DFT results

compound  symmetry  case  functional  result  measured
thorianite (thorium oxide)  -  uniaxial strain ε = -0.75% along [111]  r²SCAN  lowest optical phonon at the zone centre (negative if imaginary) 272.4 cm⁻¹; mean lattice thermal conductivity at 300 K 15.83 W/(m K); lattice thermal conductivity across the c axis at 300 K 15.68 W/(m K); lattice thermal conductivity along the c axis at 300 K 16.13 W/(m K); mean lattice thermal conductivity at 300 K with a single isotope of each element 15.84 W/(m K)  unstrained ThO2 (Fm-3m): thermal conductivity = 10 W/(m K); unstrained ThO2 (cubic, Fm-3m): thermal conductivity = 10 W/(m K) (ceramic, 293 K)
K2CdSnS4  I-42m  at 3 GPa  GGA-PBEsol  lowest optical phonon at the zone centre (negative if imaginary) 69.48 cm⁻¹; mean electronic relative permittivity 5.589; long-wavelength refractive index (mean over directions) 2.364; birefringence (extraordinary less ordinary index) 0.315  -
CaV2O5  Pmmn  -  GGA-PBEsol  lowest optical phonon at the zone centre (negative if imaginary) 89.07 cm⁻¹  -
HfNi2Si2  I4/mmm  at 15 GPa  PET-MAD-S 1.6 (machine-learned potential)  lowest optical phonon at the zone centre (negative if imaginary) 169.0 cm⁻¹  -